PaPtGe in P-6m2, hexagonal / DFT-r2SCAN / conventional cell volume 60.27 Å³ / number of atoms in the cell 3 / volume per atom 20.09 Å³
BaPbHfZrO6 in F-43m, cubic / DFT-PBEsol / cell volume 571.7 Å³ / number of formula units Z 4
TiNbMo2 in Fm-3m, cubic / r2SCAN+rVV10 / cell volume 259.3 Å³ / number of atoms in the cell 16
Ta3NbO10 in Pm / PET-OMAD-S (machine-learned potential) / cell volume V 192.8 Å³ / number of formula units Z 1
Cs2PdHgI6 in I4/mmm / PW91 / unit cell volume (20 atoms) 872.1 Å³ / volume per atom 43.60 Å³
alpha-Na3PS4 / DFT-r2SCAN / cell volume V 341.0 Å³ / number of formula units Z 2
HfTa2NbN4 in Cmmm, orthorhombic / DFT-PBE / unit-cell volume (16 atoms) 175.9 Å³
LiBF4 in C2221 / DFT-r2SCAN / cell volume (24 atoms) 309.4 Å³